Calculated properties

Sc-Zr-Co compound ScZr₂Co₃ [P4/mmm]
functional: DFT (r2SCAN)
unscreened Drude ħω_p: 4.18 eV
minimum unscreened plasma energy over polarizations: 3.74 eV
position of the lowest plasmon resonance: 14.26 eV
opaque-surface solar absorptance α_sol: 50 %
luminous transmittance T_lum for a 10 nm thin film: 24 %
energy width ΔE of the hyperbolic window: 0.00 eV

zirconium rhodium phosphide Zr₃Rh₄P₄ [Immm]
functional: DFT (r2SCAN)
unscreened Drude ħω_p: 2.16 eV
minimum unscreened plasma energy over polarizations: 1.42 eV
position of the lowest plasmon resonance: 20.77 eV
opaque-surface solar absorptance α_sol: 48 %
luminous transmittance T_lum for a 10 nm thin film: 22 %
energy width ΔE of the hyperbolic window: 0.00 eV

Sc-Zr-Pt-Cu compound ScZrPtCu [F4̄3m]
functional: DFT (r2SCAN)
unscreened Drude ħω_p: 3.54 eV
position of the lowest plasmon resonance: 12.83 eV
−ε_1/ε_2 at 633 nm: 0.44
opaque-surface solar absorptance α_sol: 42 %
luminous transmittance T_lum for a 10 nm thin film: 50 %
mean imaginary dielectric constant ε₂ due to interband transitions at wavelengths of 800 to 2500 nm: 42

Cu-Ag-Au-Ga compound Cu₂AgAu₂Ga₂ [C2/m]
functional: DFT (r2SCAN)
unscreened Drude ħω_p: 6.80 eV
minimum unscreened plasma energy over polarizations: 6.14 eV
position of the lowest plasmon resonance: 11.93 eV
−ε_1/ε_2 at 633 nm: 1.3
opaque-surface solar absorptance α_sol: 25 %
luminous transmittance T_lum for a 10 nm thin film: 29 %